Simulation summary

When K2La2US6 in C2/m is calculated with r²SCAN+rVV10, the electron mass 7° off the a-axis is 30 m₀.

We ran r2SCAN meta-GGA on BaPbGeO4 in P212121 and found that its effective electron mass in the a direction is 0.96 m₀, its conduction-band effective mass along b is 2.9 m₀ and its electron effective mass along c is 3.8 m₀.

When Os2AsP3 in Pm is calculated with r2SCAN meta-GGA, the effective mass of electrons at an angle of 18° to the normal of the (100) plane is 0.49 m₀, the conduction-band effective mass along b is 0.85 m₀ and the electron effective mass at 18° from the c axis is 1.5 m₀.

When LaBO3 in Cmcm is calculated with r2SCAN meta-GGA, the electron effective mass along c is 2.2 m₀, the effective electron mass in the a direction is 6.5 m₀ and the conduction-band effective mass along b is 10 m₀.

When C11H10BrNO2 in P21 is calculated with r²SCAN+rVV10, the effective electron mass in the a direction is 2.4 m₀ and the conduction-band effective mass along b is 7.1 m₀.

When Li3Sr2NbN4 in Pnnm is calculated with r2SCAN meta-GGA, the effective electron mass in the a direction is 0.67 m₀, the electron effective mass along c is 0.77 m₀ and the conduction-band effective mass along b is 1.4 m₀.

We ran r²SCAN+rVV10 on Rb2K3InBr6 in C2/m and found that its conduction-band effective mass along b is 0.41 m₀, its electron effective mass along c is 0.84 m₀ and its conduction-band effective mass along the bc-plane normal is 12 m₀.

We ran r²SCAN+U on CrP2O6 in C2/c and found that its effective electron mass in the a direction is 3.0 m₀ and its conduction-band effective mass along b is 3.7 m₀.

We ran r²SCAN+U+rVV10 on BaFe2I8 in C2/m and found that its conduction-band effective mass along b is 1.3 m₀, its electron mass 15° off the a-axis is 4.5 m₀ and its me* (15° from c*) is 18 m₀.

When C3H4N3ORbS3 in P-1 is calculated with r²SCAN+rVV10, the [10−1]-direction electron mass is 0.88 m₀ and the electron mass 24° off the a-axis is 6.3 m₀.

When C6H6LiNO4 in P21/c is calculated with r²SCAN+rVV10, the electron mass 5° off the a-axis is 2.1 m₀, the conduction-band effective mass along b is 4.7 m₀ and the me* (5° from c*) is 9.8 m₀.

When NaCd(BF4)F2 in C2 is calculated with r2SCAN meta-GGA, the me* (16° from [101]) is 0.56 m₀, the me* (15° from [10−1]) is 0.57 m₀ and the conduction-band effective mass along b is 1.0 m₀.

When CsEuTaS4 in P21/m is calculated with r²SCAN+rVV10, the conduction-band effective mass along b is 0.77 m₀, the electron effective mass at 4° from the c axis is 3.5 m₀ and the effective mass of electrons at an angle of 4° to the normal of the (100) plane is 5.8 m₀.

We ran r²SCAN+U+rVV10 on Ca3NiCl8 in R-3m and found that its effective mass of conduction electrons within the a–b plane is 6.1 m₀ and its electron effective mass along c is 7.0 m₀.

We ran r²SCAN+rVV10 on Cs3CuCl5 in Ibam and found that its electron effective mass along c is 39 m₀.

We ran r²SCAN+rVV10 on Ba3LuYS6 in R-3c and found that its effective mass of conduction electrons within the a–b plane is 5.3 m₀ and its electron effective mass along c is 0.39 m₀.

When PbNbF6 in C2/m is calculated with r2SCAN meta-GGA, the me* (25° from c*) is 6.5 m₀, the conduction-band effective mass along b is 8.2 m₀ and the me* (4° from [10−1]) is 12 m₀.

When Gd6ZnSi2S14 in P3 is calculated with r2SCAN meta-GGA, the effective mass of conduction electrons within the a–b plane is 1.6 m₀ and the electron effective mass along c is 1.1 m₀.

We ran r2SCAN meta-GGA on RbNbO(AsO4)Cl in P4/nmm and found that its effective mass of conduction electrons within the a–b plane is 2.3 m₀.

When C8H20Cl2N2O3Pt in P-1 is calculated with r²SCAN+rVV10, the conduction-band effective mass at 7° to the b direction is 1.7 m₀ and the effective mass of electrons at an angle of 14° to the normal of the (100) plane is 4.3 m₀.

When KTlSe3 in Cmc21 is calculated with r²SCAN+rVV10, the effective electron mass in the a direction is 0.16 m₀, the electron effective mass along c is 0.37 m₀ and the conduction-band effective mass along b is 0.70 m₀.

We ran r2SCAN meta-GGA on RbNaSnO3 in C2/c and found that its me* (3° from c*) is 0.36 m₀, its conduction-band effective mass along b is 0.42 m₀ and its electron mass 3° off the a-axis is 0.46 m₀.

When C18H15N3O in P21 is calculated with r²SCAN+rVV10, the electron effective mass at 3° from the c axis is 2.9 m₀ and the conduction-band effective mass along b is 8.2 m₀.

When Mg2ScMoO6 in P1 is calculated with r²SCAN+U, the electron effective mass along c is 2.2 m₀, the me* (2° from [1−10]) is 14 m₀ and the me* (6° from [11−1]) is 41 m₀.

We ran r2SCAN meta-GGA on Ag2Cr2TiSe6 in P-31m and found that its effective mass of conduction electrons within the a–b plane is 1.3 m₀ and its electron effective mass along c is 6.7 m₀.

We ran r2SCAN meta-GGA on MgMoO4 in I41/amd and found that its effective mass of conduction electrons within the a–b plane is 2.0 m₀ and its electron effective mass along c is 1.4 m₀.

When CoGaRhO4 in P4122 is calculated with r²SCAN+U, the effective mass of conduction electrons within the a–b plane is 0.57 m₀ and the electron effective mass along c is 3.9 m₀.

When MnSn2F6 in C2/c is calculated with r²SCAN+U+rVV10, the [10−1]-direction electron mass is 0.71 m₀, the me* (28° from c*) is 1.1 m₀ and the conduction-band effective mass along b is 1.5 m₀.

When Cu2InBSe4 in I-4 is calculated with r2SCAN meta-GGA, the effective mass of conduction electrons within the a–b plane is 0.12 m₀ and the electron effective mass along c is 0.15 m₀.

When BaGd2S4 in Pnma is calculated with r²SCAN+rVV10, the conduction-band effective mass along b is 0.35 m₀, the electron effective mass along c is 0.71 m₀ and the effective electron mass in the a direction is 1.1 m₀.

When CaCu2F11 in I4/mcm is calculated with r2SCAN meta-GGA, the effective mass of conduction electrons within the a–b plane is 1.6 m₀.

When MgGa2VO6 in P1 is calculated with r²SCAN+U, the electron mass 16° off the a-axis is 2.4 m₀, the me* (9° from [1−1−1]) is 5.2 m₀ and the electron effective mass at 19° from the normal to the ac plane is 22 m₀.